{"compound": "SrAlSi3", "space_group": "I4mm", "method": "GGA-PBEsol", "modulus of elasticity in shear [GPa]": 23, "elastic modulus (E) [GPa]": 62}
{"compound": "Sc₂ZnAl₃ intermetallic", "space_group": "P6₃/mmc, No. 194", "method": "r²SCAN", "modulus of elasticity in shear [GPa]": 67, "elastic modulus (E) [GPa]": 162}
{"compound": "V3Mn3B2C", "space_group": "P-62m", "method": "GGA-PBE", "modulus of elasticity in shear [GPa]": 205, "elastic modulus (E) [GPa]": 499}
{"compound": "cobalt platinum arsenide (Co₂Pt₈As)", "space_group": "P4/mmm, No. 123", "method": "r²SCAN", "modulus of elasticity in shear [GPa]": 63.7, "elastic modulus (E) [GPa]": 174}
{"compound": "praseodymium platinum silicide (PrPt₃Si)", "space_group": "P4mm, No. 99", "method": "GGA-PBE", "modulus of elasticity in shear [GPa]": 61.6, "elastic modulus (E) [GPa]": 163}
{"compound": "LiVP₂O₇", "space_group": "P2₁, No. 4", "method": "r2SCAN+U", "modulus of elasticity in shear [GPa]": 49, "elastic modulus (E) [GPa]": 119}
{"compound": "potassium uranium oxide (K₂UO₄)", "space_group": "I4/mmm, No. 139", "method": "r2SCAN+rVV10", "modulus of elasticity in shear [GPa]": 31, "elastic modulus (E) [GPa]": 81}
{"compound": "Rb3Ta3O6(BO3)2", "space_group": "P-62m", "method": "r²SCAN", "modulus of elasticity in shear [GPa]": 83, "elastic modulus (E) [GPa]": 214}